## Y₂Co₉Ni₆Cu₂ in R3̄m, no. 166
r2SCAN results
calculated density: 8.28 g/cc
formation energy ΔE_cp relative to the most competing phases: 36 meV atom⁻¹
atomization energy per atom: 4.67 eV atom⁻¹
D(E_F): 0.51 per eV per atom

## CaAcN₂H in R3m, no. 160
r2SCAN+rVV10 results
calculated density: 6.47 g/cc
atomization energy per atom: 4.68 eV atom⁻¹

## Pb2TeBr2 in P-3m1
r2SCAN+rVV10 results
calculated density: 6.71 g/cc
formation energy ΔE_cp relative to the most competing phases: 38 meV atom⁻¹
atomization energy per atom: 3.13 eV atom⁻¹

## Li₃CoS₄ in P4̄3m, no. 215
r2SCAN+rVV10 results
calculated density: 1.72 g/cc
formation energy ΔE_cp relative to the most competing phases: 332 meV atom⁻¹
atomization energy per atom: 3.48 eV atom⁻¹

## YHg₂ in I4/mmm, no. 139
r2SCAN results
calculated density: 11.24 g/cc
atomization energy per atom: 2.10 eV atom⁻¹
D(E_F): 0.51 per eV per atom

## CuF₃ in R3̄c, no. 167
r2SCAN results
calculated density: 4.53 g/cc
formation energy ΔE_cp relative to the most competing phases: -160 meV atom⁻¹
atomization energy per atom: 3.30 eV atom⁻¹

## KPtPb in P2₁3, no. 198
r2SCAN results
calculated density: 7.48 g/cc
atomization energy per atom: 3.39 eV atom⁻¹
D(E_F): 0.42 per eV per atom

## defect chalcopyrite HgGa₂Te₄
r2SCAN+rVV10 results
calculated density: 6.34 g/cc
formation energy ΔE_cp relative to the most competing phases: -24 meV atom⁻¹
atomization energy per atom: 2.75 eV atom⁻¹
measured: density = 6.42 g/cm³ (direct experimental density, not x-ray)

## Li7ONTe in Imma
r2SCAN results
calculated density: 2.76 g/cc
formation energy ΔE_cp relative to the most competing phases: 68 meV atom⁻¹
atomization energy per atom: 3.17 eV atom⁻¹

## Lu₂Co₇ in R3̄m, no. 166
r2SCAN results
calculated density: 10.18 g/cc
atomization energy per atom: 4.78 eV atom⁻¹

## Na2FeO3 in Cmc21
r2SCAN results
calculated density: 3.04 g/cc

## CoPd₄Be₅ in P4/mmm, no. 123
r2SCAN results
calculated density: 8.33 g/cc
formation energy ΔE_cp relative to the most competing phases: 2 meV atom⁻¹
atomization energy per atom: 4.52 eV atom⁻¹
D(E_F): 0.19 per eV per atom

## Cs2CoPd2Se4 in Fmmm
r2SCAN+rVV10 results
calculated density: 5.65 g/cc
formation energy ΔE_cp relative to the most competing phases: 31 meV atom⁻¹
atomization energy per atom: 3.70 eV atom⁻¹

## chalcostibite CuSbS₂
r2SCAN+D4 results
calculated density: 5.04 g/cc
formation energy ΔE_cp relative to the most competing phases: 3 meV atom⁻¹
measured: density = 4.98 g/cm³ (orthorhombic)

## LiBF4 in R-3
r2SCAN+rVV10 results
calculated density: 2.59 g/cc
formation energy ΔE_cp relative to the most competing phases: 65 meV atom⁻¹
atomization energy per atom: 5.05 eV atom⁻¹
measured: LiBF4 (orthorhombic): density = 1.967 g/cm³

## PbSiO₃ in Pna2₁, no. 33
PBE results
calculated density: 5.58 g/cc
atomization energy per atom: 5.53 eV atom⁻¹
measured: PbSiO3 (P2/c): density = 6.49 g/cm³ (crystalline)